Calculated properties

Within r²SCAN, ZrWCr (#74) is found to have a total magnetic moment of 0.00 μB/formula unit.